high-temperature clinoenstatite (magnesium metasilicate) | PBE | unit cell volume (40 atoms) 445.9 Å³
Al2In2N2PAs (space group Cm) | r2SCAN | unit cell volume (Z = 2) 287.6 Å³
RuNi (space group P-3m1) | PBEsol | unit cell volume (4 atoms) 48.36 Å³
Fe2Co2PdPtMnNi (space group R3m) | PBE | unit cell volume (hexagonal axes) 311.9 Å³ | number of atoms in the cell 24
Y2Sc2C2N (space group C2/m) | r2SCAN | unit cell volume 230.2 Å³ | number of atoms in the cell 14 | volume per atom 16.44 Å³
AuReN2 (space group P-6m2) | r2SCAN | unit cell volume (Z = 1) 46.96 Å³
LaRuZn4 (space group F-43m) | PET-OMAD-S (machine-learned potential) | unit cell volume 388.8 Å³ | number of atoms in the cell 24
GeSiO4 (space group C2) | r2SCAN | unit cell volume (24 atoms) 322.1 Å³